* MnAlSi [I4mm]: DFT-HSE06 HSE06 hole complexity factor 3.4, minimum effective mass of holes over all directions at the HSE06 level 0.87 m₀, smallest HSE06-calculated vertical energy distance from the hole band to the next band near the VB edge 0.30 eV, assured hole Fermi surface complexity factor (HSE06) 2.2, assured valence-band density of states effective mass at the HSE06 level 2.00 m₀